orthorhombic Co3P6O20 [C222_1, orthorhombic] by DFT-HSE06 => calculated smallest valence-to-conduction band separation at the same k-point 1.56 eV
yttrium ruthenate pyrochlore by DFT-HSE06 => calculated smallest valence-to-conduction band separation at the same k-point 1.79 eV
monoclinic Sm2Mn3Sb4S12 [C2/m, monoclinic], on the r2SCAN structure by PBE0 (remark: 4f levels left out) => calculated smallest valence-to-conduction band separation at the same k-point 2.67 eV [measured: optical gap 1.5 eV]
antifluorite potassium telluride by MS2 => calculated smallest valence-to-conduction band separation at the same k-point 2.68 eV
monoclinic strontium tellurite [P2_1/c, monoclinic] by DFT-HSE06 => calculated smallest valence-to-conduction band separation at the same k-point 5.22 eV, theoretical density 5.02 g cm⁻³, energy above the lowest-energy combination of other phases -16 meV per atom [measured: SrTeO3 (phase not stated): density 4.82 g/cm³]
C8H8B2F4 [P21/c] by r²SCAN+rVV10 => calculated smallest valence-to-conduction band separation at the same k-point 3.18 eV
rhombohedral LuB6O9(OH)3 [R3c, rhombohedral] by DFT-HSE06 => calculated smallest valence-to-conduction band separation at the same k-point 7.94 eV, calculated band-gap energy (incl. SOC) 7.90 eV
orthorhombic Ag2HfS3 [Cmce, orthorhombic] by DFT-HSE06 => calculated smallest valence-to-conduction band separation at the same k-point 2.27 eV, calculated band-gap energy (incl. SOC) 1.95 eV, calculated minimum direct band gap with spin-orbit coupling 2.26 eV
monoclinic Rb2SiTe2Se [C2/m, monoclinic] by DFT-HSE06 => calculated smallest valence-to-conduction band separation at the same k-point 2.28 eV, calculated band-gap energy (incl. SOC) 2.19 eV, calculated minimum direct band gap with spin-orbit coupling 2.19 eV
monoclinic TiTa2O6 [C2/m, monoclinic] by DFT-HSE06 => calculated smallest valence-to-conduction band separation at the same k-point 0.76 eV, calculated band-gap energy (incl. SOC) 0.69 eV
La2CoGeO6 [P21/c] by DFT-HSE06 => calculated smallest valence-to-conduction band separation at the same k-point 4.38 eV
tetragonal NaAg2PS4 [I-42m, tetragonal] by DFT-HSE06 => calculated smallest valence-to-conduction band separation at the same k-point 3.20 eV, calculated band-gap energy (incl. SOC) 2.73 eV
monoclinic KCuRhBr6 [C2, monoclinic] by r²SCAN+rVV10 => calculated smallest valence-to-conduction band separation at the same k-point 0.38 eV
CsDyZnTe3 [Cmcm] by DFT-HSE06 (remark: 4f levels left out) => calculated smallest valence-to-conduction band separation at the same k-point 2.09 eV [measured: band gap 2.12 eV (approximate value)]
kesterite Ag2ZnGeSe4 by DFT-HSE06 => calculated smallest valence-to-conduction band separation at the same k-point 1.26 eV, calculated band-gap energy (incl. SOC) 1.20 eV
PrLuTeO6 [I4] by r²SCAN0 (remark: 4f levels left out) => calculated smallest valence-to-conduction band separation at the same k-point 6.44 eV